Computed values

According to DFT (r2SCAN), Li2YZrF8 [I-4] has an energy above hull of 44 meV/atom, a cohesive energy of 5.46 eV/atom and a density of 4.13 g/cm³. According to DFT (r2SCAN), ZrAuZn3 [P21/m] has a resistivity times mean free path along worst axis of 35.8 ×10⁻¹⁶ Ω m². According to DFT (r2SCAN), Mn migration by the interstitial mechanism in GaSb [F-43m] (zinc-blende, charge +2, unpaired electrons: 5) has a migration barrier (in all three dimensions) of 0.41 eV. At the r2SCAN + spin-orbit coupling level, V2CrFe [P4/mmm] shows a magnetic anisotropy energy of -0.010 meV per magnetic atom and a spin magnetisation of 0.12 T.